## trigonal As2BaCu2Mg2P2Sr2(01-12) surface in No. 147
r2SCAN results
specific surface energy: 0.76 J/m2

## monoclinic Cu2HfSTe2 in No. 12
r2SCAN results
E above hull: 53 meV atom⁻¹
cohesive energy of the solid: 4.30 eV/atom
ρ: 6.90 g/cc
formation energy with SOC: -0.689 eV/atom

## triclinic C11H7Co2N3O7 in No. 2
r2SCAN+rVV10 shifted to the HSE06 gap results
refractive index at 589 nm in a direction 14° from the a axis: 1.62
index of refraction at 31° to the b-axis for a wavelength of 589 nm: 1.85
principal refractive index at 589 nm (axis inclined 38° to c): 1.89

## rhombohedral AsInSeZn in No. 160, -1% biaxial strain in the (0001) plane
r2SCAN results
elastic strain energy: 1.966 meV atom⁻¹
mean in-plane normal stress in the tension-positive convention: -1.261 GPa

## V3WSe8 in Cm
r2SCAN+U+rVV10 and PBEsol+U results
elastic modulus c44: 46.7 GPa
elastic modulus c55: 13.6 GPa
elastic modulus c66: 13.9 GPa
elastic modulus c15: 0.7 GPa
elastic modulus c25: -6.6 GPa
elastic modulus c35: -11.9 GPa

## tetragonal Mn3O4Sr in No. 123
MACE-MPA-0 (machine-learned potential) results
C44: 12.32 GPa
VRH Poisson's ratio: 0.288

## orthorhombic Au2CuZr in No. 59
r2SCAN results
mean net atomic charge of Zr from Bader analysis: 1.83 e
mean net atomic charge of Cu from Bader analysis: 0.01 e
mean net atomic charge of Au from Bader analysis: -0.92 e

## monoclinic BaCa5Te6 in No. 12, La-for-Ba substitution
r2SCAN+rVV10 with HSE06 band edges results
remark: further charges may be stable
E_c − ε(+/0): 0.04 eV

## Ce4NbO10 in R-3m
r2SCAN+U results
interband contribution to ε_2 at 3 eV: 5.5
interband contribution to ε_2 at 5 eV: 4.7

## tetragonal AsLa5S4 in No. 139
r2SCAN results
magnetic moment: 0.00 μB per atom

## Mn3B4 in Immm, at 300 K
r2SCAN results
percentage ratio of third-order to harmonic forces under classical thermal sampling: 14
four-phonon share of heat-carrying phonon scattering in per cent: 3
percentage contribution of tunneling to thermal conductivity: 0.00

## rhombohedral AgRu3Sc4 in No. 166
r2SCAN results
interband contribution to ε_2 at 0.5 eV: 100
interband contribution to ε_2 at 0.75 eV: 42
interband contribution to ε_2 at 1 eV: 32
interband contribution to ε_2 at 1.25 eV: 23
interband contribution to ε_2 at 1.5 eV: 15
interband contribution to ε_2 at 2 eV: 12

## triclinic KLi4NbO5 in No. 2, Li on the K site, in the growth that favours it most
r2SCAN with HSE06 band edges results
remark: further charges may be stable
midgap formation energy: 0.43 eV

## triclinic F7HIRb in No. 2
r2SCAN shifted to the HSE06 gap results
optical absorption edge at 1 μm⁻¹ (direct transitions only): 6.50 eV
calculated onset energy in excess of the band gap E_g: 0.03 eV
optical absorption edge at 10 μm⁻¹ (direct transitions only): 6.53 eV
linear absorption coefficient (direct transitions, 589 nm): 0.00 per μm
η_max of an ideal 0.5 μm thick solar cell (direct transitions only): 0.0 %

## body-centered cubic W(110)/mullite-type Bi2Al4O9(001) junction, lattice match 2
r2SCAN+rVV10 results
remark: this method failed a lab check: work of separation
interfacial work of separation: 1.42 J/m2

## monoclinic Fe3O8VZn2 in No. 12
r2SCAN+U results
elastic modulus c46: 16.1 GPa

## tetragonal MoRuTi2 in No. 123
r2SCAN results
density of states at the Fermi level: 0.73 per eV per atom

## orthorhombic GaNiTb(100) surface in No. 62, top layer Tb, then Tb and, on the other side, top layer Ga, then Ni
r2SCAN results
mean surface energy γ: 1.50 J/m2
directionally averaged mean tensile surface stress f: 1.0 N/m

## orthorhombic BiCuLa2S5 in No. 62
HSE06 + SOC results
undoped electrical conductivity over relaxation time along the a axis at 900 K: 0.00042 ×10¹⁸ per Ω m s
intrinsic σ/τ along b at 900 K: 0.00061 ×10¹⁸ per Ω m s
intrinsic σ/τ along c at 900 K: 0.00019 ×10¹⁸ per Ω m s

## TaCrPd6 in P4/mmm
r2SCAN results
density of states at the Fermi level: 0.39 per eV per atom

## rhombohedral CdF6Sn in No. 148, Cd self-interstitial
DD-RSH-CAM results
remark: further charges may be stable
ε(2+/+) − E_v: 8.77 eV
E_c − ε(2+/+): 1.57 eV

## monoclinic Li2O13V6 in No. 12, double counting: fixed, bands: r2scan, kelvin: 600
r2SCAN+DMFT at 600 K with a fixed double counting results
minimum of the magnetic-ion character at the VBM and at the CBM (DMFT, 0 if gapless or if the gap is set by a wide band): 0.00 %

## orthorhombic Cu2SSe2Sn(001) surface in No. 36
r2SCAN results
specific surface energy: 0.29 J/m2

## rhombohedral ordered Na0.5Li2.5Sn2 in No. 160, hole carriers
r2SCAN + SOC results
remark: The undoped crystal's own electrons and holes change the coefficient by 10 μV/K or more up to 10²¹ per cm³ at 300 K, up to 10²¹ at 600 K and up to 10²¹ at 900 K, and the second set's often at heavier doping and lower temperature too. Those values, of which some even have their sign reversed, hang on the overlap, and on giving electrons and holes the same relaxation time. r2SCAN can close a real gap. HSE06 gives these bands no gap
S at carrier concentration 1e+18 cm⁻³ and T = 900 K: -25 μV/K
S at carrier concentration 1e+19 cm⁻³ and T = 900 K: -25 μV/K
S at carrier concentration 1e+20 cm⁻³ and T = 900 K: -25 μV/K

## EuCrGeO5 in Pbam
HSE06 results
largest absolute integrated magnetization in any Eu atomic sphere: 5.90 μ_B
largest absolute integrated magnetization in any Cr atomic sphere: 2.39 μ_B

## hexagonal SrZn5 in No. 191
r2SCAN results
remark: without LO-TO splitting
ω_max(Γ): 214 cm⁻¹

## trigonal CTi6 in No. 162
PBEsol+DMFT results
largest long-lived d-shell local moment in the paramagnetic state: 0.122 μ_B
largest instantaneous d-shell magnetic moment: 1.633 μ_B
quasiparticle mass enhancement: 1.179

## ScMoO4 in Pbcn, (011) surface, ending in O over O and 2 O, from the bulk band edges
r2SCAN+U results
surface electron affinity: 4.70 eV

## Ta2PtS5 in Cmcm
r2SCAN+rVV10 results
fraction of incident sunlight absorbed by an opaque specimen: 66 %
VLT (10 nm film): 45 %
spectral extent of optical hyperbolicity: 0.00 eV
mean ε2 over 800–2500 nm (interband only, no Drude term): 5.2

## rhombohedral Co11Ge5Tc4 in No. 166
r2SCAN results
magnetic moment: 1.16 μB per atom

## double perovskite Ba2O6SbY, Mg-for-Y substitution, in the growth that favours it most
r2SCAN with HSE06 band edges results
midgap formation energy: -1.04 eV

## tetragonal I3OW in No. 136
r2SCAN+U+rVV10 results
max. atomic-sphere spin moment m_s: 0.48 μ_B
average spin splitting in the highest 1 eV of occupied states: 0.018 eV
mean spin-splitting energy over the first 1 eV of the unoccupied bands: 0.003 eV
stabilization energy of the best altermagnetic state over the best competing magnetic state: 0.9 meV per magnetic atom